Simulation summary

Au$_2$ZrGa (space group I4/mmm, no. 139) by r2SCAN meta-GGA => worst-axis ρ$_{0λ}$ 14.4 ×10⁻¹⁶ Ω m²
ScVCo (space group Imma, no. 74) by r2SCAN meta-GGA => worst-axis ρ$_{0λ}$ 16.9 ×10⁻¹⁶ Ω m², degree of transport spin polarisation 12 %
ScTa4C4 (space group I4/m) by r2SCAN meta-GGA => worst-axis ρ$_{0λ}$ 33.3 ×10⁻¹⁶ Ω m²
EuOI (space group P4/nmm, no. 129) by r²SCAN+rVV10 => worst-axis ρ$_{0λ}$ 153 ×10⁻¹⁶ Ω m², degree of transport spin polarisation 99 %
CoNi$_4$Ir (space group P$\bar{1}$, no. 2) by r2SCAN meta-GGA => worst-axis ρ$_{0λ}$ 15.7 ×10⁻¹⁶ Ω m², degree of transport spin polarisation 42 %
Ti$_2$Sn (space group Pnma, no. 62) by r2SCAN meta-GGA => worst-axis ρ$_{0λ}$ 66.5 ×10⁻¹⁶ Ω m²
Y$_2$ZrPt$_9$ (space group P4/mmm, no. 123) by r2SCAN meta-GGA => worst-axis ρ$_{0λ}$ 17.5 ×10⁻¹⁶ Ω m²
CaIr$_2$SiAs (space group P4/nmm, no. 129) by r2SCAN meta-GGA => worst-axis ρ$_{0λ}$ 34.9 ×10⁻¹⁶ Ω m²